{"compound": "Na4RaP2", "space_group": "R-3m", "system": "-2% uniaxial strain along [1-100]", "method": "HSE06", "mean transverse strain [%]": 0.503}
{"compound": "ZnGa2S2TeSe", "space_group": "P1", "system": "+1.6% uniaxial strain along [001]", "method": "HSE06", "mean transverse strain [%]": -0.465}